DFT results

LaSn3Si3 (space group P3) by r2SCAN -> unit cell volume (Z = 11) 1895 Å³
tetragonal manganese selenide (MnSe) (space group P4/nmm) by r²SCAN+rVV10 -> unit cell volume (4 atoms) 92.56 Å³
ZnBr2 (space group I41/acd) by r²SCAN+rVV10 -> unit cell volume 2742 Å³, number of formula units Z 32, volume per atom 28.56 Å³
monoclinic GaZnGeN3 (space group Cc) by HSE06 -> unit cell volume 273.4 Å³, number of atoms in the cell 24
monoclinic germanium diselenide (GeSe2) (space group P2_1/c) by r²SCAN+rVV10 -> unit cell volume 331.1 Å³, number of formula units Z 4
BaPd2Sn (space group R-3m) by PBEsol -> unit cell volume (hexagonal axes, Z = 3) 301.1 Å³
SrCa2Se3 (space group P-3m1) by MACE-MPA-0+D3(BJ) (machine-learned potential) -> unit cell volume 162.1 Å³, number of formula units Z 1, volume per atom 27.02 Å³
La3Mn2N3P2 (space group I4/mmm) by MACE-MPA-0 (machine-learned potential) -> unit cell volume (Z = 2) 309.1 Å³
rhombohedral GaPdS3 (space group R-3m) by r²SCAN+rVV10 -> unit cell volume (hexagonal axes) 570.0 Å³, number of atoms in the cell 30
tetragonal AlZn2LiSe4 (space group I-42m) by r2SCAN -> unit cell volume 365.1 Å³, number of formula units Z 2
monoclinic Ga3Cr2V4C3 (space group C2/c) by r2SCAN -> unit cell volume (48 atoms) 562.6 Å³
tetragonal CaSrSe4 (space group P4/nbm) by mBEEF -> unit cell volume 322.5 Å³, number of formula units Z 2
Mg6ZrTe8 (space group Fm-3m) by PET-OMAD-S+D3(BJ) (machine-learned potential) -> unit cell volume (60 atoms) 1535 Å³, volume per atom 25.59 Å³
trigonal Sc2CF2 (space group P-3m1) by r2SCAN -> unit cell volume (5 atoms) 62.75 Å³
trigonal In2PSb (space group P3m1) by PBE -> unit cell volume 125.2 Å³, number of formula units Z 1
rhombohedral IrTi2N (space group R-3m) by HSE06 -> unit cell volume (hexagonal axes, Z = 3) 146.0 Å³
trigonal PdPtTe4 (space group P-3m1) by PET-OMat-S (machine-learned potential) -> unit cell volume 154.5 Å³, number of atoms in the cell 6, volume per atom 25.75 Å³
orthorhombic Zn2AuAg3Pd4 (space group Amm2) by r2SCAN -> unit cell volume 309.3 Å³, number of formula units Z 2, volume per atom 15.46 Å³
rhombohedral AlGaIn2N4 (space group R3m) by SevenNet-l3i5 (machine-learned potential) -> unit cell volume (hexagonal axes) 326.4 Å³, number of formula units Z 3, volume per atom 13.60 Å³
orthorhombic CuPSe (space group Pnma) by PBEsol -> unit cell volume (Z = 4) 227.9 Å³, volume per atom 18.99 Å³
rhombohedral Li5NaP2 (space group R-3m) by LAK -> unit cell volume (hexagonal axes) 334.1 Å³, number of formula units Z 3
orthorhombic NbZr2Hf2N5 (space group Imm2) by r2SCAN -> unit cell volume (20 atoms) 232.3 Å³
tetragonal Fe4MoV5 (space group P4/mmm) by r2SCAN (remark: doubtful) -> unit cell volume (10 atoms) 131.0 Å³
rhombohedral TiHf3Te8 (space group R-3m) by rev-vdW-DF2 -> unit cell volume (hexagonal axes) 1114 Å³, number of formula units Z 3, volume per atom 30.94 Å³
tetragonal CoRe4Si (space group I422) by r2SCAN -> unit cell volume (Z = 2) 160.7 Å³, volume per atom 13.39 Å³
CaAg2WS4 (space group P-1) by r2SCAN -> unit cell volume 1334 Å³, number of atoms in the cell 64
monoclinic Cu2SiSe3 (space group Cc) by r2SCAN -> unit cell volume 496.1 Å³, number of formula units Z 4
monoclinic monocalcium aluminate (CaAl2O4) (space group C2/c) by r2SCAN -> unit cell volume 303.2 Å³, number of atoms in the cell 28, volume per atom 10.83 Å³
monoclinic Ga2AlInO6 (space group Cm) by HSE06 -> unit cell volume 221.0 Å³, number of formula units Z 2
hexagonal Ti2Zr3Ge3 (space group P6_3/mcm) by PBEsol -> unit cell volume (Z = 2) 282.1 Å³, volume per atom 17.63 Å³
hexagonal Ge3Si3N8 (space group P-6) by PET-OMat-S (machine-learned potential) -> unit cell volume 162.5 Å³, number of atoms in the cell 14
orthorhombic In2PAs (space group Pmn2_1) by PET-OMAD-S (machine-learned potential) -> unit cell volume 214.2 Å³, number of formula units Z 2